With DFT-r2SCAN, we obtain for Tl4UO11C3 (C2/c, No. 15) an elastic constant C46 of -0.9 GPa.
Calculations on Cu2GeTe3 (Imm2) with r2SCAN+rVV10 yield an elastic constant C44 of 36.2 GPa, an elastic constant C55 of 34.6 GPa and an elastic constant C66 of 17.7 GPa.
Calculations on La6RuTe5 (C2/m) with r2SCAN+rVV10 yield an elastic constant C46 of 14.2 GPa.
Calculations on CuBa3Sb2O9 (C2/m, No. 12) with DFT-r2SCAN (remark: elastically unstable) yield an elastic constant C44 of 3.5 GPa, an elastic constant C55 of 73.8 GPa, an elastic constant C66 of 54.5 GPa, an elastic constant C15 of 7.0 GPa, an elastic constant C25 of 16.1 GPa and an elastic constant C35 of 13.8 GPa.
Calculations on CaAsO3 (P-1, No. 2) with DFT-r2SCAN yield an elastic constant C24 of 4.1 GPa, an elastic constant C25 of -1.5 GPa, an elastic constant C26 of 5.0 GPa, an elastic constant C34 of 5.8 GPa, an elastic constant C35 of 11.5 GPa and an elastic constant C36 of -0.7 GPa.
Calculations on Sr2ZnHfS5 (Cmc21) with DFT-r2SCAN yield an elastic constant C11 of 130 GPa, an elastic constant C12 of 28.8 GPa, an elastic constant C13 of 29.0 GPa, an elastic constant C22 of 80.0 GPa, an elastic constant C23 of 41.0 GPa and an elastic constant C33 of 70.3 GPa.
Calculations on Pt2Ca3Si4 (C2/m, No. 12) with DFT-r2SCAN yield an elastic constant C11 of 114 GPa, an elastic constant C12 of 62.3 GPa, an elastic constant C13 of 65.6 GPa, an elastic constant C22 of 179 GPa, an elastic constant C23 of 71.9 GPa and an elastic constant C33 of 136 GPa.
With DFT-r2SCAN, we obtain for AlMgY (P-62m, No. 189) an elastic constant C11 of 112 GPa, an elastic constant C12 of 27.6 GPa, an elastic constant C13 of 38.4 GPa, an elastic constant C33 of 109 GPa and an elastic constant C44 of 63.5 GPa.
With r2SCAN+rVV10, we obtain for Bi3Al2Ba2 (C2/m, No. 12) an elastic constant C46 of -3.8 GPa.
With DFT-r2SCAN, we obtain for WC-type VN (P-6m2, No. 187) an elastic constant C11 of 671 GPa, an elastic constant C12 of 202 GPa, an elastic constant C13 of 132 GPa, an elastic constant C33 of 967 GPa and an elastic constant C44 of 284 GPa.
With DFT-r2SCAN, we obtain for In2AuLa2 (C2/m, No. 12) an elastic constant C44 of 36.0 GPa, an elastic constant C55 of 23.6 GPa, an elastic constant C66 of 23.1 GPa, an elastic constant C15 of 2.4 GPa, an elastic constant C25 of 3.6 GPa and an elastic constant C35 of -0.2 GPa.
Calculations on CsHSeO4 (P2_1/c, No. 14) with DFT-r2SCAN yield an elastic constant C46 of -1.9 GPa.
Calculations on RuTi2S4 (C2/m, No. 12) with DFT-r2SCAN yield an elastic constant C11 of 197 GPa, an elastic constant C12 of 90.6 GPa, an elastic constant C13 of 63.8 GPa, an elastic constant C22 of 198 GPa, an elastic constant C23 of 82.1 GPa and an elastic constant C33 of 209 GPa.
With DFT-r2SCAN, we obtain for Mn8Si2B3 (Pmmn) an elastic constant C11 of 244 GPa, an elastic constant C12 of 117 GPa, an elastic constant C13 of 96.1 GPa, an elastic constant C22 of 310 GPa, an elastic constant C23 of 61.6 GPa and an elastic constant C33 of 279 GPa.
With DFT-r2SCAN, we obtain for Ir2La4S (C2/m, No. 12) an elastic constant C11 of 53.2 GPa, an elastic constant C12 of 28.1 GPa, an elastic constant C13 of 32.2 GPa, an elastic constant C22 of 85.7 GPa, an elastic constant C23 of 37.5 GPa and an elastic constant C33 of 80.1 GPa.
Calculations on Sn4SbTeSe2 (P2/m, No. 10) with r2SCAN+rVV10 yield an elastic constant C11 of 82.1 GPa, an elastic constant C12 of 35.2 GPa, an elastic constant C13 of 42.6 GPa, an elastic constant C22 of 85.0 GPa, an elastic constant C23 of 45.5 GPa and an elastic constant C33 of 75.9 GPa.
With r2SCAN+rVV10, we obtain for C6H11ClNO2Rh (P-1) an elastic constant C11 of 20.2 GPa, an elastic constant C12 of 7.5 GPa, an elastic constant C13 of 4.4 GPa, an elastic constant C22 of 14.4 GPa, an elastic constant C23 of 6.3 GPa and an elastic constant C33 of 22.7 GPa.
Calculations on La2PdAg3 (Pmm2) with DFT-r2SCAN (remark: elastically unstable) yield an elastic constant C44 of -3.9 GPa, an elastic constant C55 of 17.9 GPa and an elastic constant C66 of 18.2 GPa.
Calculations on Sn12Pd4La (Im-3, No. 204) with DFT-r2SCAN yield an elastic constant C11 of 118 GPa, an elastic constant C12 of 60.6 GPa and an elastic constant C44 of 12.4 GPa.
Calculations on Pd2HfSc (P4/mmm, No. 123) with DFT-r2SCAN yield an elastic constant C11 of 192 GPa, an elastic constant C12 of 108 GPa, an elastic constant C13 of 125 GPa, an elastic constant C33 of 169 GPa, an elastic constant C44 of 46.2 GPa and an elastic constant C66 of 27.2 GPa.
With DFT-r2SCAN, we obtain for Cu4HoBa2O8 (Cmmm, No. 65) an elastic constant C11 of 291 GPa, an elastic constant C12 of 77.9 GPa, an elastic constant C13 of 113 GPa, an elastic constant C22 of 152 GPa, an elastic constant C23 of 56.2 GPa and an elastic constant C33 of 201 GPa.
Calculations on In7Au4Ca3 (C2/m, No. 12) with DFT-r2SCAN yield an elastic constant C44 of 34.3 GPa, an elastic constant C55 of 20.0 GPa, an elastic constant C66 of 22.8 GPa, an elastic constant C15 of 4.3 GPa, an elastic constant C25 of -7.5 GPa and an elastic constant C35 of -1.3 GPa.
With DFT-r2SCAN, we obtain for AuAgScY (P4mm, No. 99) an elastic constant C11 of 125 GPa, an elastic constant C12 of 68.7 GPa, an elastic constant C13 of 74.8 GPa, an elastic constant C33 of 131 GPa, an elastic constant C44 of 35.9 GPa and an elastic constant C66 of 40.9 GPa.
With DFT-r2SCAN, we obtain for W4Zn3MgO16 (P2, No. 3) an elastic constant C46 of -20.4 GPa.
Calculations on Mn4CaO6 (P2_1, No. 4) with r2SCAN+U yield an elastic constant C11 of 236 GPa, an elastic constant C12 of 85.4 GPa, an elastic constant C13 of 82.8 GPa, an elastic constant C22 of 225 GPa, an elastic constant C23 of 103 GPa and an elastic constant C33 of 253 GPa.
With DFT-r2SCAN, we obtain for CaY4Au5 (P4/mmm) an elastic constant C11 of 125 GPa, an elastic constant C12 of 61.5 GPa, an elastic constant C13 of 61.1 GPa, an elastic constant C33 of 124 GPa, an elastic constant C44 of 29.5 GPa and an elastic constant C66 of 32.8 GPa.
Calculations on CrV3C (C2/m, No. 12) with DFT-r2SCAN yield an elastic constant C44 of 103 GPa, an elastic constant C55 of 115 GPa, an elastic constant C66 of 107 GPa, an elastic constant C15 of 19.2 GPa, an elastic constant C25 of 2.3 GPa and an elastic constant C35 of -32.1 GPa.
Calculations on LaY2S3 (P-3m1) with DFT-r2SCAN yield an elastic constant C11 of 152 GPa, an elastic constant C12 of 48.7 GPa, an elastic constant C13 of 77.3 GPa, an elastic constant C33 of 127 GPa, an elastic constant C44 of 75.7 GPa and an elastic constant C14 of 33.1 GPa.
With r2SCAN+rVV10, we obtain for In2TeS4 (I4/m) an elastic constant C16 of -2.6 GPa.
Calculations on Ni2TaB4 (Immm, No. 71) with DFT-r2SCAN yield an elastic constant C44 of 96.5 GPa, an elastic constant C55 of 93.3 GPa and an elastic constant C66 of 169 GPa.
With DFT-r2SCAN, we obtain for Al3Sc5 (P4/mmm, No. 123) an elastic constant C11 of 128 GPa, an elastic constant C12 of 23.4 GPa, an elastic constant C13 of 64.7 GPa, an elastic constant C33 of 102 GPa, an elastic constant C44 of 78.6 GPa and an elastic constant C66 of 52.5 GPa.
With DFT-r2SCAN, we obtain for CaPtAl (Pbcm) an elastic constant C44 of 66.2 GPa, an elastic constant C55 of 32.7 GPa and an elastic constant C66 of 23.2 GPa.